Computed values

potassium lead chloride (P2₁/c, monoclinic); BLYP; cell volume V (32 atoms) 1127 Å³; volume per atom 35.23 Å³
Al₄GeO₈ (C2/m, monoclinic); MACE-MPA-0+D3(BJ) (machine-learned potential); unit cell volume 260.4 Å³; number of atoms in the cell 26
Bi2SnO5 (Cmc21); DFT-LDA; unit-cell volume 486.3 Å³; number of formula units Z 4; volume per atom 15.20 Å³
PtTi (P4/mmm); DFT (r2SCAN); cell volume (Z = 1) 30.52 Å³
TiNiH₃ (titanium nickel hydride) (Cmcm, orthorhombic); DFT (r2SCAN); volume of the conventional unit cell (Z = 4) 136.0 Å³; volume per atom 6.800 Å³
In4N3As (Pm); PET-OMat-S (machine-learned potential); unit cell volume (8 atoms) 151.4 Å³; volume per atom 18.92 Å³
wurtzite zinc(II) sulfide (P6₃mc, hexagonal); DFT (r2SCAN); cell volume V (Z = 2) 78.36 Å³
CdZn₃S₃Te (Cm, monoclinic); DFT (r2SCAN); volume of the unit cell 369.0 Å³; number of formula units Z 2; volume per atom 23.06 Å³